Computed values

Ag-Cu-Al compound AgCuAl (space group I4mm)
functional: GGA-PBEsol
volume: 14.1 Å^3/atom

Ca5Al2Sb6 (calcium aluminum antimonide) (space group Pbam)
functional: r2SCAN+rVV10
average on-site force constant of Ca: 63 N/m
average on-site force constant of Al: 105 N/m
average on-site force constant of Sb: 97 N/m

Sr2ZnF6 (strontium zinc fluoride) (space group I4/mmm)
functional: HSE
volume: 14.0 Å^3/atom

AlPd6Te (aluminum palladium telluride) (space group P4/mmm)
functional: PET-OMat-S (machine-learned potential)
minimum optical phonon frequency ω_min at the Γ point (imaginary modes negative): 23.36 cm⁻¹

Hg3CdS4 (mercury cadmium sulfide) (space group I-42m), H at an interstitial site
functional: HSE
(0/+1) donor level above the valence band: 0.82 eV
(0/+1) donor level below the conduction band: 0.00 eV

CdSnAsP (space group Cc)
functional: r2SCAN+rVV10
bulk modulus: 62 GPa

Na2SrMg(PO4)2 (space group C2/c)
functional: HSE
high-frequency relative permittivity: 2.57
refractive index: 1.60
birefringence Δn: 0.007
reflectivity below the band gap: 0.054
electronic polarizability αe: 13.3 Å³ per formula unit

ZnGa2TeSe3 (space group P1)
functional: r2SCAN and r2SCAN+rVV10
high-frequency relative permittivity: 7.42
ε_ionic: 2.94
refractive index: 2.72
birefringence Δn: 0.060
reflectivity below the band gap: 0.214
electronic polarizability αe: 28.9 Å³ per formula unit